Simulation summary

AMSET without the carriers' screening of phonons (r2SCAN's bands fitted to HSE06's, with spin-orbit coupling) run on Cd2AuGaTe4 [I-4], temperature: 600, bands: hse06, carriers: holes, doping: 19 finished: Seebeck coefficient with 10¹⁹ holes per cm³ at 600 K by AMSET = 355 μV/K, peak power factor with holes at 600 K by AMSET = 15.1 μW/(cm K²), peak power factor with holes at 600 K by AMSET along the best axis = 15.3 μW/(cm K²), ratio of the best axis's peak power factor with holes at 600 K by AMSET to the worst axis's at that doping = 1.0, peak figure of merit with holes at 600 K for an assumed lattice = 0.60
AMSET without the carriers' screening of phonons (r2SCAN's bands fitted to HSE06's, with spin-orbit coupling) run on As1 P3 Pb4 [P-1, triclinic] finished: Seebeck coefficient with 10¹⁹ holes per cm³ at 600 K by AMSET = 439 μV/K, rate at which polar phonons scatter holes in the pure crystal at 600 K = 28.2 per ps